DFT results

Co2ZrAs2 (space group I4/mmm); r2SCAN+rVV10; unit cell volume (10 atoms) 144.0 Å³
Ta2Ti2Cu3O12 (space group C2/m); r2SCAN+U; unit cell volume 413.1 Å³; number of formula units Z 2